Simulation summary

Li2Ca3BiO6 [C2/m]; DFT (r2SCAN); absolute value of the nuclear quadrupole coupling constant of bismuth: 58.5 MHz; frequency of the uppermost Bi NQR line: 9.50 MHz
CuZn7Ta16O48 [C2/m], (100) surface; DFT (r2SCAN) (remark: may be polar); surface energy: 1.17 J/m²
LaPt₃Ge [I4mm]; DFT (r2SCAN); (ρλ)_max (worst transport axis): 20.3 ×10⁻¹⁶ Ω m²
CaCo₂SiGe [I4mm]; DFT-PBEsol; K_0: 116 GPa
CuZn(110)/TiB(101); r2SCAN+rVV10; work of interfacial separation per unit area: 3.04 J/m²; work of adhesion (limited to the metal's work of cohesion): 3.04 J/m²; angle of contact: 28 deg; interfacial separation: 1.53 Å
Ta₃MoMn₈ [P3m1]; DFT (r2SCAN); electronic density of states at the Fermi level N(E_F): 0.67 per eV per atom
Ba₂PtZrO₆ [Fm3̄m], vacancy on the barium sublattice (V(Ba)); DD-RSH-CAM (remark: further charges may be stable); (2−/1−) double acceptor level above the valence band: 0.78 eV; (2−/1−) double acceptor level below the conduction band: 3.52 eV
C7H9AuN4S2 [P-1]; r2SCAN+rVV10; average QTAIM charge of Au: 0.17 e; average QTAIM charge of C: 0.52 e; average QTAIM charge of N: -1.34 e; average QTAIM charge of H: 0.12 e; average QTAIM charge of S: 0.24 e
Ag2HgSiTe4 [I-4]; HSEsol; calculated lowest direct bandgap: 1.16 eV; calculated band gap in the presence of spin-orbit coupling: 0.89 eV; mass density: 6.50 g/cc; decomposition energy (negative if stable): -13 meV per atom
(011)-oriented K₆ZnBi₅ surface [Pmmn], K-terminated, with KBi and K beneath; r2SCAN+rVV10; vertical relaxation of surface potassium (negative towards the centre of the slab): -0.11 Å
Co₂PdGe₂ [P4/mbm]; DFT (r2SCAN); mean ε2 over 800–2500 nm (interband only, no Drude term): 27
CaLaPd₂ [Amm2]; DFT (r2SCAN); V/N: 24.4 Å³ per atom
Ru3Zn [P-6m2]; HSE12; V/N: 13.3 Å³ per atom
Rb₂SmHoSe₄ [P2/m]; r2SCAN+rVV10; Rb 4p electron count per atom (filled states): 6.0; occupied Rb 4p band centre relative to the VBM: -10.48 eV; Sm 5d electron count per atom (filled states): 1.8; Ho 5d electron count per atom (filled states): 1.8; Se 4p electron count per atom (filled states): 4.9; occupied Se 4p band centre relative to the VBM: -1.50 eV
Be₄Se₃S [Amm2]; hybrid DFT (HSE06); calculated bandgap: 3.65 eV
BaRuTeO₆ [P312]; DFT (r2SCAN); heat of formation: -1.71 eV atom⁻¹
HfPd₈Al₂ [Immm], neutral native hafnium interstitial (Hfᵢ), 33-atom supercell, referenced to the pure elements; TM (remark: doubtful: it includes the strain energy of another functional's geometry); formation energy: -1.82 eV
AgCuFeO₄ [C2/m]; r2SCAN+U; K_0: 114 GPa
Ca₂BiInO₆ [P2₁/c]; DFT (r2SCAN); elastic tensor component C46: 0.3 GPa
calcite-type MnCO₃; r2SCAN+SOC; MAE density: -0.13 MJ/m³; anisotropy energy E_ani: -0.042 meV per magnetic atom
LiTaO3 [Pnma], at 6 GPa; hybrid DFT (HSE06); a-axis lattice constant: 5.041 Å; unit cell dimension b: 7.962 Å; c-axis lattice parameter: 4.666 Å; mass density: 8.367 g/cc; mean nearest-neighbour distance: 1.882 Å; smallest first-neighbour distance of oxygen: 1.867 Å; vs experiment: LiTaO3 (R3c) at ambient pressure: density = 7.458 g/cm³ (single crystal, near-stoichiometric composition)
Ta₆RhPd [Pm3̄]; DFT (r2SCAN); ε_2 at 0.5 eV excluding the intraband (Drude) term: 105; ε_2 at 0.75 eV excluding the intraband (Drude) term: 65; ε_2 at 1 eV excluding the intraband (Drude) term: 55; ε_2 at 1.25 eV excluding the intraband (Drude) term: 48; ε_2 at 1.5 eV excluding the intraband (Drude) term: 45; ε_2 at 2 eV excluding the intraband (Drude) term: 36
Ni₂(SeO₃)F₂ [Pnma]; hybrid DFT (HSE06); largest magnitude of the magnetisation integrated over one Ni-centred atomic sphere: 1.74 Bohr magnetons
KTlFe₂Br₈ [P1̄]; r2SCAN+U+rVV10; m_e* along a: 2.4 m_e; electron effective mass along [001]: 29 m_e